Simulation summary

## MgNiSi2 (P21/m), dilute As solute
r2SCAN results
heat of solution of As: -0.41 eV
heat of solution of As at saturation: 1.16 eV
change of volume by one atom of As: 1.8 Å³
excess of the heat at saturation over that from the element: 1.57 eV